Simulation summary

Formula, Space group, Case, Theory, Remark, Result
RbK₂CoO₄, "I4̄2m, no. 121", -, HSE06 hybrid DFT, -, computed energy gap 2.38 eV
BaAl₂(P₂O₇)₂, "P1̄, no. 2", -, r2SCAN meta-GGA, -, upper limit of the phonon spectrum 1314 1/cm; frequency of the uppermost LO branch as q → 0 1314 1/cm; phonon band center 535 1/cm; ΘD from the first moment of the phonon DOS 1027 K; maximum phonon gap 123 1/cm; zero-point vibrational energy (ZPVE) 99.6 meV/atom
Ta₂NbIr, "Fm3̄m, no. 225", -, r2SCAN meta-GGA, -, ⟨V_Bader⟩(Ta) 14.4 Å^3; ⟨V_Bader⟩(Nb) 15.7 Å^3; ⟨V_Bader⟩(Ir) 22.1 Å^3
Sr2LuBiO6, C2/m, "+1.6% biaxial strain in the (010) plane, other dimensions held", r2SCAN meta-GGA, doubtful, hole conductivity effective mass (directional harmonic mean) 1.284 m₀
GaS/ZrSSe heterobilayer, -, -, r²SCAN+rVV10 with HSE06 band edges, this method failed a lab check: barrier for holes, valence-band edge of ZrSSe above that of GaS 0.515 eV
body-centered cubic Mo, -, -, r2SCAN meta-GGA, -, colour parameter L* 82; CIELAB red-green coordinate a* -1; b* value 0.00; chroma C* 1
MnPd2F8, C2/c, -, r²SCAN+U, -, "band gap pressure coefficient 32.3 meV/GPa; computed slope of Eg versus the natural logarithm of volume -0.59 eV; computed logarithmic volume derivative of the minimum direct bandgap -0.49 eV; volume dependence of the magnetic moment, ∂ln m/∂ln V 0.04; bulk modulus −V(∂P/∂V) 18.1 GPa"
alpha-Al₂O₃, "R3̄c, no. 167", Cl–Mg complex (Cl_O–Mg_Al), r2SCAN meta-GGA, -, "lowest calculated energy vs. the NN pair (charge 0, separation 3.22 Å) 0.29 eV; lowest calculated energy vs. the NN pair (charge 0, separation 3.43 Å) 0.25 eV; lowest calculated energy vs. the NN pair (charge 0, separation 3.56 Å) 0.32 eV; lowest calculated energy vs. the NN pair (charge 0, separation 3.86 Å) 0.31 eV; lowest calculated energy vs. the NN pair (charge 0, separation 4.16 Å) 0.38 eV; lowest calculated energy vs. the NN pair (charge 0, separation 4.33 Å) 0.47 eV"
ScHf₃, "P6₃/mmc, no. 194", -, r2SCAN meta-GGA, -, EFG tensor eigenvalue Vzz for Sc 1.96 ×10²¹ V/m²; (Vxx − Vyy)/Vzz at the Sc site 0.00; Sc NQCC (absolute value) 10.4 MHz; highest Sc NQR frequency 2.23 MHz; EFG tensor eigenvalue Vzz for Hf 11.5 ×10²¹ V/m²; (Vxx − Vyy)/Vzz at the Hf site 0.57
MgZrF₆, "Fm3̄m, no. 225", -, r2SCAN meta-GGA, -, volume 15.9 Å³/atom
FeCo₄Ga, "C2/m, no. 12", -, r2SCAN meta-GGA, -, closest Co–Co contact distance 2.38 Å; NN Fe–Co separation 2.46 Å; NN Co–Ga separation 2.49 Å
Y₃NiGa₃Sn₂, "P6̄2m, no. 189", -, r2SCAN meta-GGA, -, dip position in the reflection spectrum 480 nm; reflectance at the local minimum of the reflection spectrum 49 %
LiIn2VCl5, Cmc21, -, r²SCAN+U+rVV10, -, mean V spin magnetic moment including the spin polarization it induces 3 μB
IrPSe, Pca21, -, HSE06 hybrid DFT, -, computed energy gap 2.12 eV
amorphous Si65Al21Y14 oxynitride with 23% N, -, -, r²SCAN+rVV10, a learned potential made the glass, density (d) 3.158 g cm⁻³; elastic modulus 118.557 GPa; mean coordination of the cations 4.403; mean bond length 1.839 Å; formation energy per atom (E_form) -2.654 eV atom⁻¹
CaLaNi₄As₄, "P4/mmm, no. 123", -, HSE06 hybrid DFT, -, formation energy -0.85 eV atom⁻¹